DFT-r2SCAN gives NaTl3Se4 [P4/nbm] a total magnetic moment per formula unit of 0.00 μB.